PBEsol+DMFT run on MnCo2Sn (Fm-3m) finished: largest screened d-shell local moment in the paramagnetic phase = 3.516 Bohr magnetons, maximum instantaneous local moment of a d shell = 3.672 Bohr magnetons
PBEsol+DMFT run on tetragonal PtPd3Co4 (I4/mmm) finished: largest screened d-shell local moment in the paramagnetic phase = 1.712 Bohr magnetons, maximum instantaneous local moment of a d shell = 1.929 Bohr magnetons
PBEsol+DMFT run on tetragonal MnRh5Ag2 (I4/mmm) (remark: not the ground state) finished: largest screened d-shell local moment in the paramagnetic phase = 3.033 Bohr magnetons, maximum instantaneous local moment of a d shell = 3.373 Bohr magnetons
PBEsol+DMFT run on hexagonal Ti2NP (P6_3/mmc) finished: largest screened d-shell local moment in the paramagnetic phase = 0.040 Bohr magnetons, maximum instantaneous local moment of a d shell = 1.545 Bohr magnetons, effective mass enhancement = 1.165
PBEsol+DMFT run on orthorhombic W2Mo (Cmmm) finished: largest screened d-shell local moment in the paramagnetic phase = 0.079 Bohr magnetons, maximum instantaneous local moment of a d shell = 1.713 Bohr magnetons, effective mass enhancement = 1.035
PBEsol+DMFT run on hexagonal CrGe2 (P6_222) finished: largest screened d-shell local moment in the paramagnetic phase = 0.261 Bohr magnetons, maximum instantaneous local moment of a d shell = 1.986 Bohr magnetons
PBEsol+DMFT run on orthorhombic PdAgO3 (Cmmm), point defect Pd_Ag (q = 0) (8-fold site), simulation box of 30 atoms finished: largest screened d-shell local moment in the paramagnetic phase = 1.031 Bohr magnetons, maximum instantaneous local moment of a d shell = 1.388 Bohr magnetons
PBEsol+DMFT run on H4NiO2F2 (C2/m) finished: largest screened d-shell local moment in the paramagnetic phase = 1.912 Bohr magnetons, maximum instantaneous local moment of a d shell = 1.933 Bohr magnetons
PBEsol+DMFT run on rhombohedral Be2NiPdO6 (R3) finished: largest screened d-shell local moment in the paramagnetic phase = 0.000 Bohr magnetons, maximum instantaneous local moment of a d shell = 1.168 Bohr magnetons
PBEsol+DMFT run on tetragonal AlTiTaO6(100) (P4_2nm), 9.2 Å slab finished: largest screened d-shell local moment in the paramagnetic phase = 0.000 Bohr magnetons, maximum instantaneous local moment of a d shell = 1.189 Bohr magnetons
PBEsol+DMFT run on trigonal Ba3Fe2ZnO9 (P-3m1), point defect K_Ba (site 1 of 2), 1 of 6 replaced finished: largest screened d-shell local moment in the paramagnetic phase = 2.977 Bohr magnetons, maximum instantaneous local moment of a d shell = 3.238 Bohr magnetons
PBEsol+DMFT run on orthorhombic SrNiAs2(100) (Cmcm), 8.7 Å slab finished: largest screened d-shell local moment in the paramagnetic phase = 0.072 Bohr magnetons, maximum instantaneous local moment of a d shell = 0.991 Bohr magnetons, effective mass enhancement = 1.153